Simulation summary

[r2SCAN+rVV10] monoclinic BiCa3P (P2/m, No. 10): mean Ca Bader volume = 16.0 Å³, mean Bi Bader volume = 59.3 Å³, mean P Bader volume = 44.1 Å³